{"formula": "Cs3ZnH5", "sg": "I4/mcm, no. 140", "xc": "DFT-HSE06", "electronic permittivity": 3.04, "refractive index": 1.74, "birefringence": 0.025, "reflectance below the gap": 0.074, "electronic polarisability [Å³ per formula unit]": 20.1}
{"formula": "SrSO3", "sg": "P2_1/m, no. 11", "xc": "DFT-HSE06", "electronic permittivity": 2.89, "refractive index": 1.70, "birefringence": 0.071, "reflectance below the gap": 0.067, "electronic polarisability [Å³ per formula unit]": 6.53}